Calculated properties

With optB88-vdW, we obtain for a two-dimensional crystal of tungsten disulfide (WS<sub>2</sub>) (P6<sub>3</sub>/mmc) (2-layer slab) an energy of cleavage of 0.4 J m-2.

Calculations on ordered Sc<sub>0.5</sub>In<sub>0.5</sub>N (P4/mmm) with DFT-PBEsol yield a min. optical phonon freq. at Γ (imag. as negative) of 150.7 1/cm.

Calculations on Tl<sub>2</sub>AgAsS<sub>4</sub> (I-42m) (gap: HSE06, wavelength: 589, thickness: 500) with r²SCAN+rVV10 with independent particles and HSE06's gap, at long wavelengths yield an index of refraction n(λ → ∞) at the independent-particle level of 2.77 and an IPA birefringence Δn(0) in the static limit of 0.163.

Calculations on a two-dimensional crystal of ordered In<sub>0.5</sub>Ga<sub>0.5</sub>S<sub>0.5</sub>Te<sub>0.5</sub> (180°-twisted bilayer, S-on-Ga stacking) with r²SCAN+D3(BJ)-ATM yield an interlayer binding energy of the bilayer of 0.209 J m-2.